Simulation summary

InO4V-V, small hole polaron; r2SCAN; trapping energy E_trap 0.20 eV; Et − Ev 0.80 eV; lattice deformation energy 0.60 eV
GeAsSe (space group C2/m), self-trapped electron; r²SCAN+rVV10 (remark: no self-trapped carrier was found); trapping energy E_trap 0.00 eV